Computed values

- VAl10 (space group Fd-3m), (100) surface, ending in half a plane of Al over 2 Al: r²SCAN work function 4.26 eV
- Al4Sn3Sr11 (space group Fm-3m): r²SCAN states at Fermi level with spin-orbit coupling 0.23 per eV per atom
- pyrochlore Hf2La2O7(211) surface (space group Fd-3m): r2SCAN+rVV10 surface energy 2.08 J/m2
- Cs3NpSe4 (space group Cmmm): r2SCAN+rVV10 net magnetic moment 0.00 μB/atom